Simulation summary

Li3Pd [No. 225] by DFT-PBE → cell volume (Z = 4) 235.5 Å³, volume per atom 14.72 Å³